DFT results

crystal	space group	system	method	remark	result	expt.
RbZnP	P-6m2	-	DFT-HSE06	-	bulk modulus B_0 38 GPa	-
BeTe	No. 225	-	PET-OMAD-S (machine-learned potential)	-	V/N 18.6 Å³ per atom	-
Cs3AlSb2	Ibam	-	r²SCAN+rVV10	-	average volume of cesium atoms by Bader partitioning 42.4 Å^3; average volume of aluminum atoms by Bader partitioning 12.1 Å^3; average volume of antimony atoms by Bader partitioning 57.9 Å^3	-
LuScO3	No. 185	-	DFT-HSE06	-	ε_inf 3.77; refraction index 1.94; birefringence 0.048; normal-incidence reflectance below the band gap 0.103; electronic contribution to the polarizability 7.40 Å³ per formula unit	-
lead selenide (100) on top of cubic hafnium oxide (111)	-	-	r²SCAN+rVV10	-	interfacial work of separation 0.494 J m-2; shortest interatomic distance across the interface 2.62 Å; interface dipole -0.599 eV	-
KCrSeTe (11-20)	No. 160	5.9 Å thick film	r²SCAN+rVV10	-	work function Φ 3.80 eV	-
beta-MnO2	P42/mnm	-	DFT-HSE06	-	computed E_g (direct) 2.15 eV	band gap = 0.26 eV (β)
Ag2MoI4O14	No. 15	-	r²SCANh	-	computed bandgap 3.06 eV	-
MoSnSSe3	P3m1	-	rVV10	without LO-TO splitting	ω_max(Γ) 365 cm^-1	-
RbSnGaF6	No. 1	-	DFT-PBEsol	-	static dielectric constant 16.4	-
lanthanum chromite (110) on top of molybdenum diselenide (0001)	-	-	r²SCAN+rVV10	-	interfacial work of separation 0.378 J m-2; shortest interatomic distance across the interface 3.15 Å; interface dipole -0.403 eV	-
TeSe2	P1	-	r²SCAN+rVV10 shifted to the HSE06 gap	-	static index of refraction (electronic only) 3.87; ε_inf 15.0; RI at 589 nm 4.58; birefringence in the long-wavelength limit 0.670; Δn(589 nm) 1.415; photon energy hν at the 1 per micron onset of direct absorption 1.15 eV	-
BaLa4FeCu4O13	No. 83	V_{La}^× defect, 46 atoms per supercell, pure elements as reference	DFT-r2SCAN	-	E_form 9.93 eV	-
TiV5Ga2	No. 115	-	r²SCAN + spin-orbit coupling	-	Ti orbital moment for magnetization along [1 −1 0] 0.002 Bohr magnetons	-
ScSbTe3 (0 0 1)	No. 62	-	r²SCAN+rVV10	-	surface energy 0.18 J m-2	-
Mg3Ru3Ga2B	No. 189	-	DFT-r2SCAN	-	orbital-resolved DOS at E_F for Ru 4d (eV⁻¹ per Ru atom) 1.09; orbital-resolved DOS at E_F for Ga 4s (eV⁻¹ per Ga atom) 0.025; orbital-resolved DOS at E_F for Ga 4p (eV⁻¹ per Ga atom) 0.24; orbital-resolved DOS at E_F for B 2p (eV⁻¹ per B atom) 0.15	-
Bi3TaO7	No. 20	free carriers (electrons)	r²SCAN + spin-orbit coupling	-	thermopower at 600 K for a doping level of 1e+18 cm⁻³ -716 μV/K; thermopower at 600 K for a doping level of 1e+19 cm⁻³ -518 μV/K; thermopower at 600 K for a doping level of 1e+20 cm⁻³ -321 μV/K; thermopower at 600 K for a doping level of 1e+21 cm⁻³ -130 μV/K	-
Ga5SnSb3Te	No. 1	-	DFT-HSE06	-	computed E_g (direct) 0.76 eV	-
Mg4PdIn3	No. 123	-	DFT-r2SCAN	-	plasma frequency 7.47 eV; square root of the mean-square Fermi velocity 11.3 ×10⁵ m/s; interconnect figure of merit ρλ 10.8 ×10⁻¹⁶ Ω m²; plasma frequency along the direction where it is lowest 6.42 eV; largest intraband plasma frequency 7.95 eV; ρλ along the most favorable axis 9.84 ×10⁻¹⁶ Ω m²	-
Ca6Bi2AsP	No. 14	Co_{Ca} defect, on the 4e position, fractional coordinates 0.14, 0.04, 0.25	r²SCAN+rVV10 with HSE06 band edges	-	zero-phonon line energy E_ZPL for capture of a hole by the defect with charge -1 1.04 eV; Franck–Condon shift for hole capture at charge -1 0.26 eV; mean energy of the phonons coupled to hole capture by a centre of charge -1 22 meV; lower-bound Huang-Rhys factor for capture of a hole by the defect with charge -1 11.9; classical barrier height E_b for nonradiative h⁺ capture at q = -1 0.59 eV; peak photon energy emitted if hole capture by the -1 charge state is radiative 0.78 eV	-
FeCoP	No. 189	-	DFT-r2SCAN	-	interband imaginary permittivity ε″ at 3 eV 17; interband imaginary permittivity ε″ at 5 eV 7.4	-
ScHf5	Cm	-	DFT-r2SCAN	-	V/N 22.5 Å³ per atom	-
Sr7NiGa16Te16Se16	No. 3	-	HSEsol	-	computed bandgap 1.56 eV	-
Ba2B2O5	Immm	-	DFT-r2SCAN	-	mean Bader charge on barium atoms 1.63 e; mean Bader charge on boron atoms 2.41 e; mean Bader charge on oxygen atoms -1.62 e	-
AgTe2	No. 194	-	r²SCAN+rVV10	-	EFG V_zz (Ag) -0.32 ×10²¹ V/m²; electric field gradient asymmetry η at the silver nucleus 0.00; EFG V_zz (Te) 47.7 ×10²¹ V/m²; electric field gradient asymmetry η at the tellurium nucleus 0.00	-
ordered Au2Ga0.5Al0.5	No. 14	-	DFT-r2SCAN	-	aluminum 3p occupation number per atom 2.4; occupied Al 3p band center relative to the Fermi level -4.35 eV	-
Zn4Sb2Te3	No. 115	-	r²SCAN+rVV10	-	bulk modulus B_0 48 GPa	-
ZrNiSb	No. 62	-	DFT-r2SCAN	-	resistivity × MFP, worst axis 30.4 ×10⁻¹⁶ Ω m²	-
Ag2VPO6	No. 12	under biaxial strain of +2% in the (100) plane	RS-DDH	-	computed min. direct gap 3.870 eV	-
Sn7Si9	R3m	-	DFT-r2SCAN	doubtful; metallic, and in good metals electrons carry most of the heat; the lattice part leaves out scattering by electrons, so may be too high	mean phonon thermal conductivity κ_ph at a temperature of 300 K 9.854 W m⁻¹ K⁻¹; in-plane (⊥ c) lattice thermal conductivity at 300 K 12.73 W m⁻¹ K⁻¹; mean phonon thermal conductivity κ_ph at 300 K, excluding phonon-isotope scattering 10.46 W m⁻¹ K⁻¹	-
Na2CaSnSTe3	No. 8	-	B3LYP	-	computed min. direct gap 2.326 eV	-
γ-glycine (C2H5O2N)	P31	-	r²SCAN+rVV10	-	energy offset between the first and second valence bands 0.00 eV	-